Simulation summary

Q: What does MACE-MPA-0+D3(BJ) (machine-learned potential) give for HfSn4S10 (C2/m)?
A: The unit cell volume (Z = 2) is 663.5 Å³ and the volume per atom is 22.12 Å³.

Task: estimate the rVV10 result for Ag2Al5 (C2/m).
Answer: unit cell volume 239.6 Å³ and number of formula units Z 2

Q: What does r²SCAN give for CaDyZn17 (R3m)?
A: The unit cell volume (hexagonal axes) is 888.1 Å³, the number of formula units Z is 3 and the volume per atom is 15.58 Å³.

Task: estimate the r²SCAN result for TiSe (P63/mmc).
Answer: unit cell volume 68.60 Å³, number of formula units Z 2 and volume per atom 17.15 Å³